Calculations on InZr3N5 (P-1) with r2SCAN+rVV10 yield a volume of the conventional unit cell (Z = 8) of 970.6 Å³.
Calculations on barium metastannate (R-3m) with hybrid DFT (HSE06) yield a unit-cell volume (hexagonal axes) of 692.3 Å³ and a number of atoms in the cell of 45.
With DFT (r2SCAN), we obtain for Fe3SnSi (P-6m2) a conventional cell volume (5 atoms) of 72.45 Å³.
Calculations on HfNbNiSi2 (C2/m) with DFT-PBEsol yield a volume of the unit cell of 292.3 Å³ and a number of formula units Z of 4.
Calculations on Ni4GeAs3 (P63/mmc) with r2SCAN+rVV10 yield a unit cell volume of 220.8 Å³ and a number of formula units Z of 2.
Calculations on Na3PSe3S (R3m) with mBEEF yield a unit cell volume (hexagonal axes) of 575.7 Å³ and a number of atoms in the cell of 24.
Calculations on Sr2PtH4 (I4/mmm) with DFT-PBEsol yield a cell volume V of 196.4 Å³ and a number of formula units Z of 2.
With PET-OMat-S+D3(BJ) (machine-learned potential), we obtain for ZnGa2SSe3 (P1) a cell volume V of 160.7 Å³ and a number of atoms in the cell of 7.
With DFT (r2SCAN), we obtain for Mg5Pt6Pb (P4/nmm) a unit cell volume of 410.6 Å³ and a number of atoms in the cell of 24.
With DFT (r2SCAN), we obtain for Sc2Sn5Ge (Amm2) a unit cell volume of 390.6 Å³ and a number of formula units Z of 2.
With DFT-PBEsol, we obtain for NiPdGe2 (P21/m) a unit cell volume of 112.8 Å³ and a number of formula units Z of 2.
With DFT (r2SCAN), we obtain for Cu2ZrSTe2 (C2/m) a unit cell volume (Z = 4) of 565.8 Å³.
Calculations on MnFe4Pt2Ni (Pm) with DFT-PBEsol (remark: doubtful: it relaxed to a cell whose proportions differ from the given one's by over 8%) yield a cell volume (Z = 3) of 297.3 Å³.
Calculations on Sr2Ni4Si3Ge (Amm2) with DFT (r2SCAN) yield a unit cell volume of 340.3 Å³ and a number of atoms in the cell of 20.
With MS2, we obtain for m-lanthanum orthovanadate a unit cell volume of 330.7 Å³ and a number of atoms in the cell of 24.
Calculations on Ba2Cu3AgAs4 (P-4m2) with DFT (r2SCAN) yield a cell volume (Z = 1) of 207.5 Å³.
With DFT (r2SCAN), we obtain for FrKI2 (R-3m) a volume of the unit cell (hexagonal axes) of 635.2 Å³, a number of formula units Z of 3 and a volume per atom of 52.93 Å³.
Calculations on calcium dicarbide (I4/mmm) with DFT (r2SCAN) yield a volume of the conventional unit cell (Z = 2) of 95.58 Å³.
Calculations on Na2Li2TiS4 (I-42m) with r2SCAN+rVV10 yield a conventional cell volume of 430.2 Å³ and a number of formula units Z of 2.
With revM06, we obtain for Al2S2Te (I41md) a unit cell volume of 503.5 Å³ and a number of formula units Z of 4.
With DFT (LDA), we obtain for KScSe2 (R3m) a volume of the unit cell (hexagonal axes, Z = 3) of 293.8 Å³.
With DFT (r2SCAN), we obtain for SnPb2SiGe4 (I-4) a unit cell volume (16 atoms) of 448.2 Å³ and a volume per atom of 28.01 Å³.
Calculations on Hg3ZnTe4 (Amm2) with DFT (LDA) yield a cell volume V of 515.9 Å³ and a number of atoms in the cell of 16.
Calculations on CaHf3S6 (C2/m) with r2SCAN+rVV10 yield a volume of the unit cell (Z = 2) of 442.4 Å³.
With DFT (r2SCAN), we obtain for Ag2Zn2In2Se3S3 (P1) a volume of the unit cell of 292.8 Å³ and a number of atoms in the cell of 12.
Calculations on MgRuSn2 (Cmcm) with DFT (r2SCAN) yield a volume of the conventional unit cell (Z = 4) of 317.4 Å³.
With MACE-MPA-0+D3(BJ) (machine-learned potential), we obtain for PbAl2TiO6 (Imm2) a unit-cell volume of 207.5 Å³, a number of atoms in the cell of 20 and a volume per atom of 10.37 Å³.
With MEAM (force field), we obtain for Mn13Fe3 (Amm2) a conventional cell volume (Z = 2) of 395.3 Å³ and a volume per atom of 12.35 Å³.
Calculations on K2SnCd2Te4 (C2/m) with DFT-PBEsol yield a volume of the unit cell of 607.6 Å³ and a number of atoms in the cell of 18.
With r2SCAN+D3(BJ), we obtain for YSiTe3 (P-31m) a unit cell volume of 332.1 Å³ and a number of formula units Z of 2.
With MACE-MPA-0 (machine-learned potential), we obtain for FePt2Ni8 (C2/m) a cell volume of 263.6 Å³ and a number of atoms in the cell of 22.
With hybrid DFT (HSE06), we obtain for Cd4HgSeTe4 (Imm2) a cell volume of 681.0 Å³ and a number of formula units Z of 2.